DFT results

At the DFT-r2SCAN level, Ti2NbCo8Al [Fmmm] shows a computed band gap of 0.0 eV.
According to r²SCAN + spin-orbit coupling, holes in matsubaraite (Sr4Ti5Si4O22) [C2/m] (remark: The holes are so heavy that they may hop rather than move in bands, which the calculation assumes) has a highest power factor over relaxation time (300 K) of 4.4 ×10¹⁰ W/(m K² s), a highest power factor over relaxation time (600 K) of 4.3 ×10¹⁰ W/(m K² s) and a highest power factor over relaxation time (900 K) of 4.6 ×10¹⁰ W/(m K² s).
At the r²SCAN+rVV10 level, PdTeI2 [P2_1/m] shows a volume of 31 Å³ per atom.
According to DFT-r2SCAN, Ga4SnS7 [Pc] has a vibrational free energy (50 K) of 40 meV/atom, a vibrational free energy (100 K) of 36 meV/atom, a vibrational free energy (200 K) of 19 meV/atom, a vibrational free energy (298 K) of -8 meV/atom, a vibrational free energy (600 K) of -131 meV/atom and a vibrational free energy (1000 K) of -352 meV/atom.
At the DFT-r2SCAN level, Sc5Ir4In [P4/mmm] shows an absorption of a small sphere in water (400 to 700 nm) of 19 μm²/μm³ and an absorption of a small sphere in water (700 to 1350 nm) of 3.9 μm²/μm³.
At the DFT-r2SCAN level, Ca3CoC4 [C2/m] shows a shear modulus of 35.2 GPa, a Young's modulus of 90.9 GPa, a Poisson ratio of 0.29, a density of 3.08 g/cm³, a hydrostatic bulk modulus of 70.6 GPa and a universal anisotropy index of 2.7.
According to DFT-r2SCAN, Pd2AuZn [Fm-3m] has a plasma frequency of 5.69 eV, a rms Fermi velocity of 8.52 ×10⁵ m/s and a resistivity times mean free path of 15.3 ×10⁻¹⁶ Ω m².
According to DFT (LDA), In3N [Imm2] has a density of 7.41 g/cm³, an energy above competing phases of 194 meV/atom and a states at Fermi level of 0.33 per eV per atom.